Formula  Symmetry  Functional  Remark  Adsorption energy of C by RPBE [eV]
Ca2GaZn3  Cm, No. 8  RPBE  relaxed again to a volume 8% larger than its try's  2.93